PW91 gives TiRhAl2 [#123] an E_form of -0.6 eV/atom.
r2SCAN+rVV10 gives BaGaSnH [#156] an E_form of -0.6 eV/atom.
HSE06+D3 gives SnSe2 [P42/nmc] an E_form of -0.4 eV/atom. Measurements on SnSe2 (P-3m1) find a formation enthalpy of -124.7 kJ/mol, or -0.4308 eV/atom (298 K).
r²SCAN gives CsAuF3 [#139] an E_form of -1.9 eV/atom.
PBEsol predicts that W3Re [#223] has an E_form of 0.0 eV/atom.
PBE predicts that Cs2PtBr6 [Fm-3m] (no spin) has an E_form of -1.1 eV/atom.
r²SCAN predicts that CuGaSi2P4 [#31] has an E_form of -0.3 eV/atom.
r2SCAN+rVV10 gives Pb2LuTaO6 [#79] an E_form of -2.6 eV/atom.